r2SCAN+rVV10 gives trigonal KLi2AcSb2 (space group P-3m1) a number of electrons in occupied 3p states per K atom of 6.0, an occupied K 3p band center relative to the valence band maximum of -14.40 eV, a number of electrons in occupied 6d states per Ac atom of 2.0, a number of electrons in occupied 5f states per Ac atom of 0.4, an occupied Ac 5f band center relative to the valence band maximum of -1.90 eV and a number of electrons in occupied 5s states per Sb atom of 1.6.

PBEsol predicts that tetragonal Cs2HfF4I2 (space group I4/mmm) has a calculated min. direct gap of 4.608 eV.

rev-vdW-DF2 predicts that orthorhombic MoW3Te8 (space group Imm2) (+2% biaxial strain in the (010) plane, other dimensions held) has an electron effective mass of 0.62 m0.

r2SCAN+rVV10 predicts that monoclinic NaTlRuCl6 (space group C2) has a net spin moment of 0.00 μB per atom.

r2SCAN gives monoclinic Nb2P4O15 (space group P2_1) (remark: signs depend on the cell's orientation) a piezoelectric coefficient e34 of 0.05 C/m² and a piezoelectric coefficient e36 of -0.04 C/m².

r2SCAN gives trigonal AlPaGeO6 (space group P-31c) an in-plane (ab) electron effective mass of 20 m0 and an electron effective mass along [001] of 20 m0.

r2SCAN with HSE06 band edges predicts that Cd3Mo on amorphous ZrO2 (remark: a learned potential made the glass; doubtful) has an EF − Ev at the interface of 4.022 eV.

r2SCAN gives Zn4Si8O17(BO3)2 (space group P1) a bulk modulus B0 of 30 GPa.